r2SCAN predicts that ScCuF5 in C2/c has a magnetic moment of 0.00 μB per atom.
optB86b-vdW+U gives MnLaSbO6 in P312 (-3% biaxial strain in the (10-10) plane) a magnetic moment of 0.33 μB per atom.
r2SCAN+rVV10 gives HgAs4 in P21/c a magnetic moment of 0.00 μB per atom.
vdW-DF2 gives Nowotny chimney-ladder Mn15Si26 a magnetic moment of 0.02 μB per atom.
r2SCAN+U gives tetragonal YOF in P4/nmm a magnetic moment of 0.00 μB per atom.
r2SCAN+rVV10 gives NbHgCs2Cl6 in C2/m a magnetic moment of 0.10 μB per atom.
PBEsol gives AuPd6CoSe4S4 in P-4 (remark: the magnetic order is undecided) a magnetic moment of 0.00 μB per atom.
r2SCAN predicts that Pd9Te8 in Fm-3m has a magnetic moment of 0.00 μB per atom.
r2SCAN predicts that Sc6InAl3 in P21/m has a magnetic moment of 0.00 μB per atom.
PBEsol predicts that UAgSn in P63/mmc has a magnetic moment of 0.92 μB per atom.
r2SCAN+rVV10 gives VNp2Cs2Se6 in C2/m a magnetic moment of 0.82 μB per atom.
r2SCAN+U predicts that cobalt(III) phosphate in Cmcm has a magnetic moment of 0.00 μB per atom.